| Crystal | Symmetry | Theory | Result |
|---|---|---|---|
| omeiite (OsAs2) | Pnnm, No. 58 | DFT (r2SCAN) | unit-cell volume (Z = 2) 102.4 Å³; volume per atom 17.06 Å³ |
| Ta2SnSe4 | Imm2, No. 44 | r2SCAN+rVV10 | unit-cell volume 328.3 Å³; number of atoms in the cell 14; volume per atom 23.45 Å³ |
| Y4TeS3 | Cmmm | DFT (r2SCAN) | unit-cell volume 371.7 Å³; number of formula units Z 2 |
| ZrLi2RbKTe4 | P2, No. 3 | WC | unit-cell volume (9 atoms) 306.8 Å³ |
| PdLi6 | R-3m | PET-OMat-S (machine-learned potential) | unit-cell volume (hexagonal axes) 346.3 Å³; number of formula units Z 3; volume per atom 16.49 Å³ |
| Al2GaP2Sb | I-4m2, No. 119 | DFT (PBEsol) | unit-cell volume 275.8 Å³; number of atoms in the cell 12 |
| Ir7Nb | Fm-3m, No. 225 | DFT (r2SCAN) | unit-cell volume (32 atoms) 464.5 Å³ |
| CuCaAs | P63/mmc, No. 194 | hybrid DFT (HSE06) | unit-cell volume (6 atoms) 120.7 Å³ |
| NaK2P | F-43m, No. 216 | r2SCAN+rVV10 | unit-cell volume (Z = 4) 421.0 Å³ |
| PdMg3Ca2 | R-3m, No. 166 | DFT (PBEsol) | unit-cell volume (hexagonal axes) 431.2 Å³; number of atoms in the cell 18 |
| Pd2HfIn | Fm-3m | r2SCAN+D3 | unit-cell volume 276.2 Å³; number of atoms in the cell 16 |
| Ir3Te2Se6 | R-3 | DFT (PBEsol) | unit-cell volume (hexagonal axes, 33 atoms) 691.7 Å³ |